{"compound": "VCrIr3Mn3", "space_group": "P-6m2, no. 187", "method": "r²SCAN", "remark": "doubtful: a missing or small moment may come from starting with too little spin, or none", "unit cell volume [Å³]": 99.27, "number of formula units Z": 1}
{"compound": "La3LuSe6", "space_group": "Pnnm, no. 58", "method": "SCAN", "unit cell volume [Å³]": 1091, "number of atoms in the cell": 40, "volume per atom [Å³]": 27.27}
{"compound": "SrSn2Te3", "space_group": "P-3m1", "method": "PET-OMat-S (machine-learned potential)", "cell volume V [Å³]": 209.3, "number of atoms in the cell": 6}
{"compound": "post-perovskite magnesium metagermanate", "space_group": "Cmcm, no. 63", "method": "vdW-DF2", "volume of the conventional unit cell [Å³]": 198.5, "number of formula units Z": 4}
{"compound": "cubic perovskite cesium cadmium trichloride", "method": "GGA-PBE", "conventional cell volume [Å³]": 151.2, "number of atoms in the cell": 5}
{"compound": "In3Te4", "space_group": "C2/m, no. 12", "method": "r2SCAN+D3(BJ)", "unit-cell volume [Å³]": 435.2, "number of atoms in the cell": 14, "volume per atom [Å³]": 31.08}
{"compound": "Heusler compound CrRu2Si", "method": "GGA-PBEsol", "remark": "not the ground state", "volume of the unit cell [Å³]": 200.7, "number of atoms in the cell": 16, "volume per atom [Å³]": 12.54}
{"compound": "alpha-copper indium selenide", "method": "PBE+D4", "volume of the conventional unit cell (16 atoms) [Å³]": 394.9}
{"compound": "Ti2NbVO8", "space_group": "P1, no. 1", "method": "PET-OMat-S (machine-learned potential)", "unit cell volume [Å³]": 135.3, "number of atoms in the cell": 12}
{"compound": "strontium nickel tungstate", "space_group": "C2/m, no. 12", "method": "r2SCAN+U", "conventional cell volume (20 atoms) [Å³]": 246.0}
{"compound": "Hg2CrO4", "space_group": "C2/c, no. 15", "method": "r2SCAN+rVV10", "cell volume [Å³]": 449.8, "number of formula units Z": 4}
{"compound": "CoB", "space_group": "Pnma", "method": "GGA-PBEsol", "unit cell volume [Å³]": 60.14, "number of formula units Z": 4}